Computed values

rhombohedral CaHgBr₂ (space group R3̄m, rhombohedral) was studied in GGA-PBEsol, where its unit cell volume (hexagonal axes, Z = 3) equals 484.9 Å³.
Within HSE06 hybrid DFT, triclinic Cu₈Ti₁₅IrO₄₀ (space group P1, triclinic) is found to have a volume of the conventional unit cell (64 atoms) of 677.8 Å³.
Within r2SCAN meta-GGA, Sc14ZrIn (space group Amm2) is found to have a unit-cell volume (Z = 2) of 782.4 Å³.
Within r2SCAN+D3(BJ)-ATM+SOC, orthorhombic Cd₃Hg₂Se₄Te (space group Imm2, orthorhombic) is found to have a unit cell volume of 595.4 Å³ and a number of formula units Z of 2.
Within r2SCAN+D3(BJ), cubic LiBeP (space group F4̄3m, cubic) is found to have a unit-cell volume of 152.5 Å³ and a number of formula units Z of 4.
Within r2SCAN meta-GGA, tetragonal ScZrAs₂ (space group I4₁/amd, tetragonal) is found to have a cell volume of 325.1 Å³ and a number of atoms in the cell of 16.
Ni2SiO4 (space group Fd-3m) was studied in PBE+U, where its unit cell volume (56 atoms) equals 544.3 Å³.
TlSe-type TlS was studied in optB86b-vdW, where its conventional cell volume (16 atoms) equals 415.8 Å³.
trigonal Ca₂MnZnO₂SeS (space group P3m1, trigonal) was studied in GGA-PBEsol, where its unit cell volume (Z = 2) equals 287.3 Å³.
hexagonal Sc₃Hf₂Si₃ (space group P6₃/mcm, hexagonal) was studied in r2SCAN meta-GGA, where its conventional cell volume equals 307.0 Å³ and its number of atoms in the cell equals 16.
Within SevenNet-l3i5 (machine-learned potential), TiCo2As2 (space group P-3m1) is found to have a volume of the unit cell (Z = 1) of 73.83 Å³.
Within GGA-PBEsol, cubic TaV₃ (space group Fm3̄m, cubic) is found to have a unit-cell volume (Z = 4) of 227.0 Å³ and a volume per atom of 14.18 Å³.
Within HSE06 hybrid DFT, cubic LiSr₄B₃N₆ (space group Im3̄m, cubic) is found to have a unit cell volume of 413.5 Å³ and a number of atoms in the cell of 28.
Within r2SCAN meta-GGA, monoclinic InAl₃AsBi₃ (space group Cm, monoclinic) is found to have a unit-cell volume (16 atoms) of 495.2 Å³.
Within r2SCAN meta-GGA, tetragonal CsMgBi (space group P4/nmm, tetragonal) is found to have a volume of the unit cell (6 atoms) of 232.1 Å³.
Within PET-OMat-S (machine-learned potential), orthorhombic LaCu₂Hg₂ (space group Fmmm, orthorhombic) is found to have a unit cell volume of 431.8 Å³, a number of formula units Z of 4 and a volume per atom of 21.59 Å³.